DFT results

Formula; Space group; Case; Functional; Remark; Result
Ba2Zr2O5; #74; -; r2SCAN; -; "plasma frequency 0.45 eV; root-mean-square Fermi velocity 2.24 ×10⁵ m/s; product of electrical resistivity ρ and carrier mean free path λ 573 ×10⁻¹⁶ Ω m²; ħω_p,min 0.09 eV; ħω_p (max) 0.62 eV; ρ × λ (best axis) 332 ×10⁻¹⁶ Ω m²"
Zr4O5N2; #108; -; r2SCAN; -; lattice thermal conductivity along the most conductive direction at 300 K (BTE, r2SCAN) 7.06 W/m-K
a-Nb28.57O71.43; -; point defect Ni_{i}, site-averaged; HSE06; "this method missed its lab check; a learned potential made the glass; only 2 of 6 sites gave a value"; "vertical defect level above Ev, charge state 0 to +1 2.69 eV; vertical defect level below Ec, charge state 0 to +1 1.58 eV"
ScHfRuCo; #216; -; HISS+SOC; -; volume 15.8 Å³/atom
Ta3Mo3Ge2Si; #189; -; MS-PBEl; -; calculated E_gap 0.00 eV
P impurity on a mixed (Ge,Si) site at the interface between CoSi2(001) and Si0.5Ge0.5(001); -; 1.62 × 10¹⁴ atoms per square centimeter; r2SCAN; "an idealized interface; this method failed its lab check"; n-SBH shift relative to the undoped interface -0.23 eV
Sc2GaF9; #164; -; r2SCAN; -; bulk modulus B 107 GPa
Ti6MoCo5; #71; -; r2SCAN; -; "C11 274 GPa; C12 94.1 GPa; C13 110 GPa; C22 293 GPa; C23 94.0 GPa; C33 273 GPa"
CdCl2; #166; -; r2SCAN+rVV10 and r2SCAN; -; "Fröhlich α (electrons) 1.91; electron polaron binding energy 56 meV; e⁻ polaron eff. mass 0.54 m_0; hole Fröhlich coupling constant 4.64; polaron binding energy for holes 141 meV; mean longitudinal optical phonon energy 28 meV"
KAg2Cl3; #63; -; r2SCAN+rVV10 shifted to the HSE06 gap; -; "index of refraction for a-polarized light (589 nm) 1.76; index of refraction along b at a wavelength of 589 nm 1.83; refractive index nc at 589 nm 1.78"
CaNi4Al8; #12; point defect V_{Ni}⁰, 26-atom cell, chemical potentials of the pure elements; r2SCAN; -; formation enthalpy 2.30 eV
C18H14Cl2N2Zn; P-1; -; r2SCAN+rVV10; -; "nitrogen 2p occupation number per atom 3.7; nitrogen 2p band centre (filled states only, valence band top at zero) -4.53 eV; hydrogen 1s occupation number per atom 0.7; hydrogen 1s band centre (filled states only, valence band top at zero) -5.52 eV; zinc 3d occupation number per atom 10; zinc 3d band centre (filled states only, valence band top at zero) -4.87 eV"